Computed values

AgPdMoCl6 (P312) by r²SCAN+U+rVV10 → total spin moment 0.00 μB/formula unit
BaInF₅ (barium indium fluoride) (P2₁2₁2₁) by r²SCAN → total spin moment 0.00 μB/formula unit